formula  space group  system  method  remark  result  lab value
Co2Mg  Fd-3m  -  r2SCAN meta-GGA  -  volume per atom 13.2 Å³ per atom  -
Cmcm YSi(010) on P-3m1 MgCl2(0001)  -  -  r²SCAN+rVV10  this method failed a lab check: work of separation  work of separation (WoS) 0.24 J m-2  -
AlGaSe3  Cc  -  PET-OMat-S (machine-learned potential)  -  Voigt–Reuss–Hill shear modulus 20.65 GPa; VRH-averaged elastic modulus E 49.49 GPa; Γ-point frequency of the computational cell's topmost phonon branch 390.1 cm-1; polycrystalline Poisson's ratio ν (Hill average) 0.199; isotropic aggregate V_P 3.593 km/s; isotropic aggregate V_S 2.204 km/s  -
Li2(BH4)(NH2)  R-3  (01-12) surface, ending in H (out of HN) over half a plane of H, H, N (out of HN) and LiH4, from the bulk band edges  r2SCAN meta-GGA  -  surface electron affinity (EA) 1.37 eV  -
Ni3Fe6TeO15  R3c  -  r²SCAN+U  -  volumetric mass density 5.68 g/cm3; formation energy ΔE_cp relative to the most competing phases 19 meV atom⁻¹  -
AlHf4N2  Cmcm  -  r2SCAN meta-GGA  -  average interband ε₂ between 800 and 2500 nm 28  -
Co5Fe3Sc4  P-6m2  -  r2SCAN meta-GGA  -  mean E_vac for a set of vacancies 2.08 eV  -
Zr5Sb3As  P63/mcm  -  r2SCAN meta-GGA  -  ε_2^inter(3 eV) 12; ε_2^inter(5 eV) 12  -
orpiment (diarsenic trisulfide)  -  -  r²SCAN+rVV10  -  mean on-site force constant Φ_ii of As 178 N/m; mean on-site force constant Φ_ii of S 130 N/m  -
Ga3Cu4PdCa2  P-4m2  -  r2SCAN meta-GGA  -  ε_2^inter(0.5 eV) 88; ε_2^inter(0.75 eV) 51; ε_2^inter(1 eV) 33; ε_2^inter(1.25 eV) 24; ε_2^inter(1.5 eV) 16; ε_2^inter(2 eV) 8.4  -
CuFeO3  R-3  -  PBE0  -  largest atomic magnetic moment 3.90 μB; net magnetization 0.72 T  -
cubic FeCo(110) grown on tetragonal barium calcium tungstate (112)  -  -  r²SCAN+rVV10  this method failed a lab check: work of separation  work of separation (WoS) 1.63 J m-2  -
Cd5S3Te2  I-4m2  -0.75% uniaxial strain along [001]  revPBE0  -  calculated energy gap 2.11 eV  CdS0.6Te0.4 (alloy): optical gap 1.54 eV (film, direct allowed transition, Tauc plot)
ditin(II) oxide sulfate (Sn2O(SO4))  P-421c  substitutional lithium impurity at the tin site (Li_Sn), at (0.02, 0.29, 0.76) on a 8e lattice site  r²SCAN with HSE06 band edges  -  zero-phonon line for electron capture in charge state 0 3.28 eV; lattice reorganization energy λ (e⁻ capture, initial q = 0) 1.28 eV; ⟨ħω⟩ (e⁻ capture, initial q = 0) 58 meV; classical activation energy for non-radiative electron capture by a centre of charge 0 0.78 eV; emission peak energy for radiative electron capture in charge state 0 2.00 eV; emission FWHM at 300 K for electron capture in charge state 0 0.71 eV  -
ZnNi2Mg3La2  Cm  -  r2SCAN meta-GGA  -  Drude plasma energy ħΩ_p 3.19 eV; root-mean-square Fermi velocity 3.84 ×10⁵ m/s; product of electrical resistivity ρ and carrier mean free path λ 20.0 ×10⁻¹⁶ Ω m²; plasma frequency along the direction where it is lowest 2.31 eV; largest intraband plasma frequency 4.10 eV; resistivity–mean free path product along the best axis 12.8 ×10⁻¹⁶ Ω m²  -
Nb2NiMg2O8  C2/c  at 600 kelvin  r²SCAN+U  -  lattice thermal conductivity (κ_l) along [100] 2.9 W/(m·K); lattice contribution to the b-axis thermal conductivity 3.1 W/(m·K); lattice thermal conductivity along [001] 3.8 W/(m·K)  -
dipotassium trisulfide (K2S3)  Cmc21  under uniaxial strain of +2.4% in the [100] direction, other dimensions fixed  DFT (PBEsol)  -  static k value 7.8  -
AgLuCsTe3  Cmcm  -  r²SCAN+rVV10  -  unscreened Drude plasma energy 2.17 eV; minimum principal-axis bare plasma energy ħω_p,min 0.24 eV; energy of the lowest-lying plasmon 11.05 eV; opaque-surface solar absorptance α_sol 71 %; fraction of daylight transmitted by a 10-nm-thick film 90 %; spectral extent of optical hyperbolicity 0.63 eV  -
V2FeAg3O8  C2/c  -  r²SCAN+U  -  electric field gradient V_zz at Fe 1.77 ×10²¹ V/m²; η of the EFG at Fe 0.96; electric field gradient V_zz at V -1.73 ×10²¹ V/m²; η of the EFG at V 0.89; abs(C_Q) for V 2.18 MHz; maximum vanadium nuclear quadrupole resonance (NQR) frequency 0.427 MHz  -
HfAu2  I4/mmm  -  r2SCAN meta-GGA  -  minimum optical phonon frequency ω_min at the Γ point (imaginary modes negative) 94.04 cm-1  -
Ba7As4O  C2/m  -  r²SCAN+rVV10  -  heat of formation -1.55 eV/atom  -
CoMnS4  P21/c  -  r2SCAN meta-GGA  -  DOS at the Fermi level 0.19 per eV per atom  -
cobalt(III) phosphate (CoPO4)  Pc  -  r²SCAN+U  -  distance to the convex hull 74 meV atom⁻¹; volumetric mass density 2.97 g/cm3  -
C7H14BrNO  P-1  -  r²SCAN+rVV10  -  electric field gradient V_zz at O -19.1 ×10²¹ V/m²; η of the EFG at O 0.85; abs(C_Q) for O 11.8 MHz; maximum oxygen nuclear quadrupole resonance (NQR) frequency 3.20 MHz; electric field gradient V_zz at N -2.59 ×10²¹ V/m²; η of the EFG at N 0.29  -
Ag2SrGeS4  I222  -  r2SCAN meta-GGA  without LO-TO splitting  highest Γ-point phonon frequency 389 cm-1  -
FeNb3N  Cmcm  -  r2SCAN meta-GGA  -  maximum local spin magnetic moment μ_spin within a sphere 2.05 μB  -
amorphous Si78B13Ca9 oxynitride with 10% N  -  -  r²SCAN+rVV10  a learned potential made the glass  mean Born effective charge of boron 2.07 e; mean Born effective charge of calcium 2.35 e; mean Born effective charge of nitrogen -1.93 e; mean Born effective charge of oxygen -1.66 e; mean Born effective charge of silicon 3.17 e  -
Al3GaSbAs3  R3m  -  DFT (PBEsol)  -  minimum optical phonon frequency ω_min at the Γ point (imaginary modes negative) 43.42 cm-1  -
IrLu5LaSe2  Amm2  -  MACE-MPA-0 (machine-learned potential)  -  heat of formation -0.87 eV/atom  -
Cs2CuAuI6  I4/mmm  -  r²SCAN+rVV10  -  calculated SOC-corrected minimum direct gap 0.64 eV  -
GaCoLa5  C2/c  -  r2SCAN meta-GGA  -  worst-axis ρ_0λ 42.8 ×10⁻¹⁶ Ω m²; transport spin polarization 3 %  -
RuMo2NbN4  P3m1  neutral ruthenium monovacancy (V_Ru), 32-atom supercell  HSE06 hybrid DFT  -  electronic DOS in a window of about ±0.4 eV centered on the Fermi energy 0.281 states/eV per atom  -